Computed values

When cobalt trifluoride in C2/m is calculated with r2SCAN+U+rVV10, the volume of the unit cell (16 atoms) is 203.0 Å³.
When Hg3I2Te2 in C2 is calculated with rev-vdW-DF2, the unit cell volume is 515.5 Å³, the number of atoms in the cell is 14 and the volume per atom is 36.82 Å³.
We ran SevenNet-0 (machine-learned potential) on wurtzite zinc oxide and found that its unit cell volume (4 atoms) is 49.64 Å³.
When copper antimony ditelluride in P6_3mc is calculated with r2SCAN+rVV10, the unit cell volume (8 atoms) is 224.1 Å³ and the volume per atom is 28.01 Å³.
We ran PBE on GeO2 in C2/m and found that its unit cell volume is 271.2 Å³ and its number of atoms in the cell is 24.
When Al3GaLi2Sc4 in Amm2 is calculated with GAM (remark: doubtful: it relaxed to a cell whose proportions differ from the given one's by over 8%), the conventional cell volume (20 atoms) is 378.8 Å³.
We ran LDA on CaMg2NZn in P4/mmm and found that its unit cell volume is 85.00 Å³, its number of atoms in the cell is 5 and its volume per atom is 17.00 Å³.
We ran PET-OMat-S (machine-learned potential) on P2RhU in P4/nmm and found that its unit cell volume (8 atoms) is 133.6 Å³.
When Au2CdPd6Zn3 in I4mm is calculated with r²SCAN, the conventional cell volume is 364.6 Å³ and the number of formula units Z is 2.
We ran r2SCAN+U on Br8Li2PbPu in P-1 and found that its cell volume is 395.5 Å³, its number of atoms in the cell is 12 and its volume per atom is 32.96 Å³.
We ran PET-OMat-S (machine-learned potential) on NbMoN2 in R-3m and found that its volume of the conventional unit cell (hexagonal axes, Z = 3) is 126.8 Å³.
We ran PBE on BrClZr in P4/nmm and found that its cell volume V (6 atoms) is 138.9 Å³.
When Sc2SeTe in R-3m is calculated with SCAN, the volume of the unit cell (hexagonal axes) is 273.9 Å³ and the number of formula units Z is 3.
We ran optB86b-vdW on Rh3W2Zn in P4/mmm and found that its unit cell volume (Z = 1) is 85.87 Å³.
We ran PBEsol on Fe6GaSn in P4/mmm and found that its unit cell volume is 99.02 Å³ and its number of atoms in the cell is 8.
We ran r²SCAN on B2Cu2S3Se in C2 and found that its cell volume is 235.5 Å³ and its number of atoms in the cell is 16.